Q: What does r²SCAN give for Ti6Ni2N (space group #12)?
A: The cell volume is 252.2 Å³, the number of formula units Z is 2 and the volume per atom is 14.01 Å³.

Task: estimate the vdW-DF3-opt1 result for TiRuAl2 (space group F-43m).
Answer: cell volume (Z = 4) 227.6 Å³

Q: What does r2SCAN+SOC give for ScRuPtSn (space group #119)?
A: The cell volume (8 atoms) is 133.9 Å³.

Q: What does r²SCAN give for Hg3Zn2CdS3Se3 (space group #157)?
A: The cell volume is 303.4 Å³ and the number of atoms in the cell is 12.

Task: estimate the DFT-LDA result for TaHfN2 (space group #123).
Answer: cell volume 42.64 Å³ and number of atoms in the cell 4

Task: estimate the r²SCAN result for CaCd2P2 (space group #164).
Answer: cell volume 112.1 Å³ and number of atoms in the cell 5

Q: What does r²SCAN give for Mo2Ru (space group #123)?
A: The cell volume is 90.43 Å³ and the number of formula units Z is 2.

Task: estimate the r²SCAN result for Hf3PtCu2Zn3 (space group #189).
Answer: cell volume 145.7 Å³ and number of formula units Z 1

Task: estimate the r²SCAN result for Nb6PdAu (space group #200).
Answer: cell volume 140.3 Å³ and number of formula units Z 1

Task: estimate the r2SCAN+rVV10 result for Tl2HgTe4 (space group #122).
Answer: cell volume 1079 Å³ and number of formula units Z 4

Q: What does r²SCAN give for Pt4Co3NiGa4 (space group P-1)?
A: The cell volume (Z = 1) is 162.5 Å³ and the volume per atom is 13.54 Å³.

Task: estimate the r2SCAN+rVV10 result for AlSn2Se5F (space group Cm).
Answer: cell volume 2250 Å³ and number of atoms in the cell 90